* LaCo (P6₃/mmc): r2SCAN meta-GGA unit cell volume (Z = 2) 93.60 Å³
* Zr₅Te₈ (R3̄m): r2SCAN+rVV10 unit cell volume (hexagonal axes) 1131 Å³, number of formula units Z 3
* Ag₂GaBS₄ (I4̄): r2SCAN meta-GGA unit cell volume 300.3 Å³, number of atoms in the cell 16
* K₂SrCdP₂ (Pmc2₁): r2SCAN+rVV10 unit cell volume 318.0 Å³, number of atoms in the cell 12
* AgSe (F4̄3m): DFT (PBE) unit cell volume 212.3 Å³, number of formula units Z 4, volume per atom 26.53 Å³
* CdHg₃Se₄ (I4̄2m): PET-OMat-S (machine-learned potential) unit cell volume 489.6 Å³, number of formula units Z 2
* Sr2SbBr (R-3m): r2SCAN meta-GGA unit cell volume (hexagonal axes, 12 atoms) 445.0 Å³
* wittichenite (BiCu₃S₃): vdW-DF3-opt2 unit cell volume 520.5 Å³, number of atoms in the cell 28